- C8H16CuN8Ni in P-1, triclinic: r²SCAN+rVV10 hole mass 10° off [11−1] 14 mₑ, hole mass 14° off [1−1−1] 34 mₑ
- Na4BaO3 in Cc, monoclinic: r2SCAN E_hull 79 meV/atom, cohesive energy per atom 3.49 eV atom⁻¹, density 3.24 g/cm^3
- K2EuSiSe5 in P21/c, monoclinic: r²SCAN+rVV10 bulk elastic modulus 29 GPa
- Rh3NiGa2 in P-3m1, trigonal, shear strain of +1.5% between the [0001] and [11-20] directions: PBEsol lowest optical-branch frequency at the BZ center (negative for an imaginary mode) 102.0 cm^-1
- ZrAu3 in Pmmn, orthorhombic: r2SCAN avg. on-site spring constant k of Zr 127 N/m, avg. on-site spring constant k of Au 103 N/m
- ordered TaNiGe0.5Si0.5 in Pmc21, orthorhombic, Si-site Ga (Ga_Si), 1 out of 4: HSE06 density of states N(E) averaged over approximately EF ± 0.4 eV 0.404 states/eV per atom
- Co2MnSi(110) (Fm-3m)/CaZrO3(001) (Pnma) interface, lattice match 2: r²SCAN+rVV10 with HSE06 band edges (remark: this method failed a lab check: a barrier's change between two metals on one substrate) electron Schottky barrier 1.80 eV, hole Schottky barrier 3.83 eV
- Rb3Sm2TbTe6 in C2/m, monoclinic: r²SCAN+rVV10 shifted to the HSE06 gap long-wavelength limit of the optical refractive index n∞ 2.48, optical dielectric constant 6.15, refractive index at 589 nm 2.79, birefringence Δn at long wavelengths 0.163, refractive-index anisotropy at 589 nm 0.302, absorption threshold for vertical transitions at α = 1 μm⁻¹ 2.76 eV